[DFT (r2SCAN)] hexagonal Mg2Cu3Zn (P6_3/mmc): unit cell volume = 172.2 Å³, number of formula units Z = 2
[PET-MAD-S 1.6 (machine-learned potential)] TlSe-type InGaSe2 (I4/mcm): conventional cell volume = 417.1 Å³, number of formula units Z = 4, volume per atom = 26.07 Å³
[mBEEF] BaSrCaFeO6 (F-43m): volume of the unit cell = 552.2 Å³, number of atoms in the cell = 40
[MS2] orthorhombic ordered Mg0.5Cd0.5Se0.5Te0.5 (Pmm2): unit cell volume (4 atoms) = 122.4 Å³
[DFT (r2SCAN)] ZnSiO3 (R3c): unit cell volume (hexagonal axes) = 251.2 Å³, number of atoms in the cell = 30
[MACE-MPA-0 (machine-learned potential)] CrMoO6 (P4/mmm): volume of the conventional unit cell = 107.8 Å³, number of atoms in the cell = 8
[r²SCAN+U] monoclinic La2MnTiO6 (P2_1/c): conventional cell volume (Z = 2) = 255.8 Å³
[PET-MAD-S 1.6 (machine-learned potential)] tetragonal RbNa2BN2 (I4/mmm): cell volume (Z = 2) = 187.4 Å³, volume per atom = 15.61 Å³
[DFT (r2SCAN)] hexagonal Th3Rh2CdPb3 (P6_3mc): unit cell volume (Z = 2) = 488.5 Å³
[DFT (r2SCAN)] orthorhombic ordered W1.5Mo0.5Ru (Cmmm): unit cell volume = 182.0 Å³, number of atoms in the cell = 12, volume per atom = 15.17 Å³
[PET-MAD-S 1.6 (machine-learned potential)] hexagonal Lu2F3Cl3 (P-6m2): cell volume V = 129.6 Å³, number of atoms in the cell = 8, volume per atom = 16.19 Å³
[DFT (LDA)] orthorhombic nickel germanide: unit-cell volume = 101.8 Å³, number of formula units Z = 4